Simulation summary

Task: estimate the PBE+D3(BJ) result for In2TeSe in No. 160.
Answer: unit cell volume (hexagonal axes) 385.2 Å³ and number of formula units Z 3